First-principles data

We ran DFT (PBEsol) on Br2CsCuI (I4/mmm) and found that its cell volume V (20 atoms) is 627.6 Å³.
We ran PBE+U on MgNi2O4 (I41/amd) and found that its conventional cell volume is 287.3 Å³ and its number of atoms in the cell is 28.
We ran DFT (PBEsol) on tin triphosphide (R-3m) and found that its cell volume V (hexagonal axes, 24 atoms) is 485.0 Å³.
When Al2NiTa (I4/mmm) is calculated with optB88-vdW, the unit cell volume (8 atoms) is 120.0 Å³ and the volume per atom is 15.00 Å³.
We ran PET-OMat-S (machine-learned potential) on MgMn2Se2Te (Imm2) (remark: not the ground state) and found that its volume of the unit cell (Z = 2) is 340.0 Å³ and its volume per atom is 28.33 Å³.
When CGe8Si7 (R3m) is calculated with DFT (r2SCAN), the unit cell volume (hexagonal axes) is 971.7 Å³, the number of formula units Z is 3 and the volume per atom is 20.24 Å³.
We ran r2SCAN+U on BCuFNiO3 (Pna21) and found that its volume of the conventional unit cell (Z = 4) is 266.6 Å³ and its volume per atom is 9.520 Å³.
We ran MACE-MPA-0 (machine-learned potential) on Co6Ni5Pt (Immm) and found that its unit cell volume is 274.4 Å³, its number of atoms in the cell is 24 and its volume per atom is 11.43 Å³.
We ran LAK on SrCa2CuN (P4/mmm) and found that its unit cell volume is 125.2 Å³ and its number of atoms in the cell is 5.
When Hg5Pd3Te (P-4m2) is calculated with r2SCAN+rVV10, the unit cell volume is 399.2 Å³ and the number of atoms in the cell is 18.
We ran DFT (r2SCAN) on AuInPd3Sr (P-6m2) and found that its conventional cell volume is 122.6 Å³ and its number of formula units Z is 1.
When CaAgP3O9 (P-1) is calculated with DFT (r2SCAN), the unit cell volume (Z = 2) is 355.9 Å³.